First-principles data

[r²SCAN+rVV10] triclinic C17H12Cl2FeO (P-1): m_e* (18° from a*) = 15 m_0, effective mass of electrons at an angle of 18° to the crystallographic c axis = 28 m_0
[r2SCAN] trigonal LiPdGaF6 (P-31c): average vibrational frequency of the lithium atoms = 372 cm⁻¹, average vibrational frequency of the palladium atoms = 160 cm⁻¹, average vibrational frequency of the gallium atoms = 257 cm⁻¹, average vibrational frequency of the fluorine atoms = 312 cm⁻¹
[r²SCAN+rVV10] PtTe5 (Cmmm): reflectivity for light of wavelength 450 nm = 69 %, reflectivity for light of wavelength 550 nm = 75 %, reflectivity for light of wavelength 633 nm = 73 %, reflectivity for light of wavelength 650 nm = 72 %
[r2SCAN] linzhiite (iron disilicide): bulk modulus K = 197 GPa; vs lab value: bulk modulus = 182 GPa (α)